DFT results

| Crystal | Space group | Method | Sommerfeld coefficient γ in r2SCAN [mJ/(mol K²)] |
|---|---|---|---|
| tetragonal RhAuZn<sub>2</sub> | P4/mmm | r2SCAN with the coupling to phonons | 1.90 |